Within DFT (r2SCAN), LiZn<sub>2</sub>ScO<sub>4</sub> (No. 39) is found to have a unit-cell volume (32 atoms) of 384.8 Å³ and a volume per atom of 12.03 Å³. K<sub>3</sub>Ta<sub>2</sub>NbO<sub>9</sub> (No. 164) was studied in MACE-MPA-0 (machine-learned potential), where its unit cell volume equals 197.7 Å³ and its number of formula units Z equals 1. Cd3Pt6CoNi2 (C2/m) was studied in hybrid DFT (HSE06) (remark: doubtful), where its conventional cell volume (24 atoms) equals 372.3 Å³. Within DFT-PBEsol, LuZnSbO (No. 129) is found to have a unit cell volume of 147.2 Å³ and a number of atoms in the cell of 8.